Within r²SCAN+rVV10, Ag2TeBr6 [C2/m] is found to have a largest principal effective mass of holes of 2.96 m_e, a splitting between the top two valence bands at the VBM of 0.27 eV, a minimum CB to CB+1 separation ΔE_min around the CBM of 0.24 eV, a minimum splitting between the top two valence bands near the VBM of 0.04 eV and a hole effective mass averaged in the layer plane of 2.54 m_e. Pb2GaNbO6 [R3, No. 146] was studied in r2SCAN, where its largest principal effective mass of holes equals 0.67 m_e, its splitting between the top two valence bands at the VBM equals 0.50 eV, its minimum CB to CB+1 separation ΔE_min around the CBM equals 0.55 eV, its minimum splitting between the top two valence bands near the VBM equals 0.40 eV, its energy separation between the CBM and the opposite-spin conduction band edge equals 0.00 eV and its splitting between the spin-up and spin-down valence band maxima equals 0.00 eV. Within r²SCAN+rVV10, NaTaO3 [R3c, No. 161] is found to have a largest principal effective mass of holes of 4.008 m_e, a splitting between the top two valence bands at the VBM of 0.08 eV and a Nv*K* (electrons) of 5.5. BaSnS2 [P2_1/c, No. 14] was studied in r²SCAN+rVV10, where its largest principal effective mass of holes equals 2.00 m_e, its splitting between the top two valence bands at the VBM equals 0.53 eV, its minimum CB to CB+1 separation ΔE_min around the CBM equals 0.25 eV, its minimum splitting between the top two valence bands near the VBM equals 0.32 eV, its energy separation between the CBM and the opposite-spin conduction band edge equals 0.00 eV and its splitting between the spin-up and spin-down valence band maxima equals 0.00 eV. beta-BiI was studied in r2SCAN, where its largest principal effective mass of holes equals 13.69 m_e, its splitting between the top two valence bands at the VBM equals 0.56 eV, its minimum CB to CB+1 separation ΔE_min around the CBM equals 0.34 eV, its minimum splitting between the top two valence bands near the VBM equals 0.41 eV and its electron DOS effective mass m*de (limited, r2SCAN) equals 0.35 m_e. Within r2SCAN, SrMg4Sb2Te2 [R-3m, No. 166] is found to have a largest principal effective mass of holes of 2.56 m_e, a splitting between the top two valence bands at the VBM of 0.00 eV, a minimum CB to CB+1 separation ΔE_min around the CBM of 0.08 eV, a minimum splitting between the top two valence bands near the VBM of 0.00 eV and a conduction-band complexity factor from r2SCAN of 10.1. In7Zr2Se6Cl9 [P-6, No. 174] was studied in a calculation of effective masses (r²SCAN on HSE06+D3's structure, without spin-orbit coupling) (remark: or more), where its largest principal effective mass of holes equals 50 m_e. Within r²SCAN+rVV10, RbInTe2 [I4/mcm] is found to have a largest principal effective mass of holes of 1.10 m_e, a splitting between the top two valence bands at the VBM of 0.40 eV, a minimum CB to CB+1 separation ΔE_min around the CBM of 1.80 eV and a minimum splitting between the top two valence bands near the VBM of 0.00 eV. Within r²SCAN+rVV10, BaIn2Br4 [Pmmn] is found to have a largest principal effective mass of holes of 1.43 m_e, a splitting between the top two valence bands at the VBM of 1.05 eV, a minimum CB to CB+1 separation ΔE_min around the CBM of 0.26 eV and a minimum splitting between the top two valence bands near the VBM of 0.95 eV. Mg2CdP2 [P-3m1, No. 164] was studied in r2SCAN, where its largest principal effective mass of holes equals 1.74 m_e, its splitting between the top two valence bands at the VBM equals 0.53 eV, its minimum CB to CB+1 separation ΔE_min around the CBM equals 1.61 eV, its minimum splitting between the top two valence bands near the VBM equals 0.22 eV, its energy separation between the CBM and the opposite-spin conduction band edge equals 0.00 eV and its splitting between the spin-up and spin-down valence band maxima equals 0.00 eV. CdI2-type SiS2 [P-3m1] was studied in r²SCAN+rVV10, where its largest principal effective mass of holes equals 4.40 m_e, its splitting between the top two valence bands at the VBM equals 0.22 eV, its minimum CB to CB+1 separation ΔE_min around the CBM equals 3.51 eV and its minimum splitting between the top two valence bands near the VBM equals 0.10 eV. SrZrN2 [R-3m, No. 166] was studied in r²SCAN+rVV10, where its largest principal effective mass of holes equals 1.08 m_e, its splitting between the top two valence bands at the VBM equals 0.00 eV, its minimum CB to CB+1 separation ΔE_min around the CBM equals 4.32 eV, its minimum splitting between the top two valence bands near the VBM equals 0.00 eV and its electron DOS effective mass m*_DOS (limited) equals 0.77 m_e.